First-principles data

- tetragonal BaNb$_{4}$O$_{6}$(001)/PbFCl-type LaSF(001) interface: r²SCAN+rVV10 (remark: this method failed a lab check: work of separation) interface separation energy 1.26 J m-2
- cubic CaSe(100)/cubic SrS(100) interface: r²SCAN+rVV10 interface separation energy 1.13 J m-2, minimum atom–atom distance between film and substrate 2.91 angstrom, potential step due to the interface dipole 0.771 eV